Sc₂Te₅O₁₃ (P1̄, No. 2) / r2SCAN+rVV10 / vibrational entropy (50 K): 36 J/(mol K) / vibrational entropy (100 K): 116 J/(mol K) / vibrational entropy (200 K): 286 J/(mol K) / vibrational entropy (298 K): 426 J/(mol K) / vibrational entropy (600 K): 728 J/(mol K) / vibrational entropy (1000 K): 972 J/(mol K)
AgCd2GaSe4 (I-42m) / r2SCAN+rVV10 / vibrational entropy (50 K): 67.2 J/(mol K) / vibrational entropy (100 K): 146.4 J/(mol K) / vibrational entropy (200 K): 261.6 J/(mol K) / vibrational entropy (298 K): 336.0 J/(mol K) / vibrational entropy (600 K): 472.8 J/(mol K) / vibrational entropy (1000 K): 573.6 J/(mol K)
RuFeSr₂O₆ (C2/m, No. 12) / r2SCAN+U / vibrational entropy (50 K): 14 J/(mol K) / vibrational entropy (100 K): 57 J/(mol K) / vibrational entropy (200 K): 148 J/(mol K) / vibrational entropy (298 K): 223 J/(mol K) / vibrational entropy (600 K): 377 J/(mol K) / vibrational entropy (1000 K): 500 J/(mol K)
TaAlO₄ (C2/m, No. 12) / r²SCAN / vibrational entropy (50 K): 3.6 J/(mol K) / vibrational entropy (100 K): 18.0 J/(mol K) / vibrational entropy (200 K): 56.4 J/(mol K) / vibrational entropy (298 K): 93.6 J/(mol K) / vibrational entropy (600 K): 178.2 J/(mol K) / vibrational entropy (1000 K): 249.6 J/(mol K)
Y2GeO5 (C2/c) / r²SCAN / vibrational entropy (50 K): 10.4 J/(mol K) / vibrational entropy (100 K): 40.8 J/(mol K) / vibrational entropy (200 K): 106.4 J/(mol K) / vibrational entropy (298 K): 161.6 J/(mol K) / vibrational entropy (600 K): 280.8 J/(mol K) / vibrational entropy (1000 K): 377.6 J/(mol K)
Pb₂RbBr₅ (I4/mcm, No. 140) / r2SCAN+rVV10 / vibrational entropy (50 K): 97.6 J/(mol K) / vibrational entropy (100 K): 206.4 J/(mol K) / vibrational entropy (200 K): 336.0 J/(mol K) / vibrational entropy (298 K): 414.4 J/(mol K) / vibrational entropy (600 K): 552.8 J/(mol K) / vibrational entropy (1000 K): 654.4 J/(mol K)
ordered Hf₀.₅Ti₀.₅S₃ (Pm, No. 6) / r2SCAN+rVV10 / vibrational entropy (50 K): 8.0 J/(mol K) / vibrational entropy (100 K): 29.2 J/(mol K) / vibrational entropy (200 K): 72.4 J/(mol K) / vibrational entropy (298 K): 105.6 J/(mol K) / vibrational entropy (600 K): 170.4 J/(mol K) / vibrational entropy (1000 K): 220.0 J/(mol K)
GeS₂ (I4̄2d, No. 122) / r²SCAN / vibrational entropy (50 K): 9.9 J/(mol K) / vibrational entropy (100 K): 28.5 J/(mol K) / vibrational entropy (200 K): 61.2 J/(mol K) / vibrational entropy (298 K): 85.8 J/(mol K) / vibrational entropy (600 K): 134.4 J/(mol K) / vibrational entropy (1000 K): 171.9 J/(mol K) [measured: GeS2 (orthorhombic, Fdd2): standard entropy = 87.4 J/(mol K) (298 K)]
BaAg2GeSe4 (I222) / r2SCAN+rVV10 / vibrational entropy (50 K): 72.0 J/(mol K) / vibrational entropy (100 K): 159.2 J/(mol K) / vibrational entropy (200 K): 276.8 J/(mol K) / vibrational entropy (298 K): 352.0 J/(mol K) / vibrational entropy (600 K): 488.8 J/(mol K) / vibrational entropy (1000 K): 590.4 J/(mol K)
Cu2ZnSiS4 (Pmn21) / r²SCAN / vibrational entropy (50 K): 22.4 J/(mol K) / vibrational entropy (100 K): 69.6 J/(mol K) / vibrational entropy (200 K): 156.8 J/(mol K) / vibrational entropy (298 K): 222.4 J/(mol K) / vibrational entropy (600 K): 352.0 J/(mol K) / vibrational entropy (1000 K): 452.0 J/(mol K)
MoN₂ (P6₃/mmc, No. 194) / r²SCAN / vibrational entropy (50 K): 0.6 J/(mol K) / vibrational entropy (100 K): 3.6 J/(mol K) / vibrational entropy (200 K): 16.5 J/(mol K) / vibrational entropy (298 K): 30.9 J/(mol K) / vibrational entropy (600 K): 69.6 J/(mol K) / vibrational entropy (1000 K): 104.1 J/(mol K)
MgSiB₂O₆ (R3̄, No. 148) / r²SCAN / vibrational entropy (50 K): 1 J/(mol K) / vibrational entropy (100 K): 10 J/(mol K) / vibrational entropy (200 K): 50 J/(mol K) / vibrational entropy (298 K): 96 J/(mol K) / vibrational entropy (600 K): 217 J/(mol K) / vibrational entropy (1000 K): 329 J/(mol K)
CuGeO3 (R-3) / r²SCAN / vibrational entropy (50 K): 8.0 J/(mol K) / vibrational entropy (100 K): 27.0 J/(mol K) / vibrational entropy (200 K): 66.0 J/(mol K) / vibrational entropy (298 K): 98.5 J/(mol K) / vibrational entropy (600 K): 170.5 J/(mol K) / vibrational entropy (1000 K): 230.5 J/(mol K)
In₂Mg₅ (Ibam, No. 72) / r²SCAN / vibrational entropy (50 K): 30.8 J/(mol K) / vibrational entropy (100 K): 91.7 J/(mol K) / vibrational entropy (200 K): 188.3 J/(mol K) / vibrational entropy (298 K): 252.7 J/(mol K) / vibrational entropy (600 K): 371.7 J/(mol K) / vibrational entropy (1000 K): 459.9 J/(mol K)
Mg₂OSe (Pmmn, No. 59) / r²SCAN / vibrational entropy (50 K): 5.2 J/(mol K) / vibrational entropy (100 K): 23.2 J/(mol K) / vibrational entropy (200 K): 62.0 J/(mol K) / vibrational entropy (298 K): 93.2 J/(mol K) / vibrational entropy (600 K): 156.8 J/(mol K) / vibrational entropy (1000 K): 206.4 J/(mol K)
HgTe (P3₂21, No. 154) / r2SCAN+rVV10 / vibrational entropy (50 K): 31.2 J/(mol K) / vibrational entropy (100 K): 57.8 J/(mol K) / vibrational entropy (200 K): 89.8 J/(mol K) / vibrational entropy (298 K): 109.2 J/(mol K) / vibrational entropy (600 K): 143.8 J/(mol K) / vibrational entropy (1000 K): 169.2 J/(mol K) [measured: HgTe (F-43m): standard entropy = 25.5 cal/(mol K) (298 K)]
K₂PdS₂O₈ (P1̄, No. 2) / r²SCAN / vibrational entropy (50 K): 36 J/(mol K) / vibrational entropy (100 K): 99 J/(mol K) / vibrational entropy (200 K): 203 J/(mol K) / vibrational entropy (298 K): 283 J/(mol K) / vibrational entropy (600 K): 462 J/(mol K) / vibrational entropy (1000 K): 614 J/(mol K)
K₃SbSe₄ (R3c, No. 161) / r2SCAN+rVV10 / vibrational entropy (50 K): 65.6 J/(mol K) / vibrational entropy (100 K): 152.8 J/(mol K) / vibrational entropy (200 K): 272.0 J/(mol K) / vibrational entropy (298 K): 347.2 J/(mol K) / vibrational entropy (600 K): 484.8 J/(mol K) / vibrational entropy (1000 K): 585.6 J/(mol K)
MnAs₂F₁₂ (I4̄2d, No. 122) / r2SCAN+U / vibrational entropy (50 K): 51 J/(mol K) / vibrational entropy (100 K): 122 J/(mol K) / vibrational entropy (200 K): 250 J/(mol K) / vibrational entropy (298 K): 356 J/(mol K) / vibrational entropy (600 K): 580 J/(mol K) / vibrational entropy (1000 K): 764 J/(mol K)
SnAg₂Te₂Se (Cmc2₁, No. 36) / r2SCAN+rVV10 / vibrational entropy (50 K): 70.2 J/(mol K) / vibrational entropy (100 K): 140.4 J/(mol K) / vibrational entropy (200 K): 232.2 J/(mol K) / vibrational entropy (298 K): 289.2 J/(mol K) / vibrational entropy (600 K): 392.4 J/(mol K) / vibrational entropy (1000 K): 468.6 J/(mol K)
Ti₄O₇ (P1, No. 1) / r2SCAN+U / vibrational entropy (50 K): 6 J/(mol K) / vibrational entropy (100 K): 30 J/(mol K) / vibrational entropy (200 K): 106 J/(mol K) / vibrational entropy (298 K): 178 J/(mol K) / vibrational entropy (600 K): 342 J/(mol K) / vibrational entropy (1000 K): 475 J/(mol K) [measured: Ti4O7 (P-1): standard entropy = 198.74 J/(mol K) (298 K)]
SrAu2S2 (I41/amd) / r2SCAN+rVV10 / vibrational entropy (50 K): 47.5 J/(mol K) / vibrational entropy (100 K): 96.5 J/(mol K) / vibrational entropy (200 K): 164.5 J/(mol K) / vibrational entropy (298 K): 209.5 J/(mol K) / vibrational entropy (600 K): 293.5 J/(mol K) / vibrational entropy (1000 K): 356.5 J/(mol K)
Rb2Te5 (C2/m) / r2SCAN+rVV10 / vibrational entropy (50 K): 88.9 J/(mol K) / vibrational entropy (100 K): 184.8 J/(mol K) / vibrational entropy (200 K): 297.5 J/(mol K) / vibrational entropy (298 K): 366.1 J/(mol K) / vibrational entropy (600 K): 487.2 J/(mol K) / vibrational entropy (1000 K): 576.1 J/(mol K)
Al₂SrS₄ (Fddd, No. 70) / r²SCAN / vibrational entropy (50 K): 16.1 J/(mol K) / vibrational entropy (100 K): 56.0 J/(mol K) / vibrational entropy (200 K): 129.5 J/(mol K) / vibrational entropy (298 K): 186.2 J/(mol K) / vibrational entropy (600 K): 298.9 J/(mol K) / vibrational entropy (1000 K): 385.7 J/(mol K)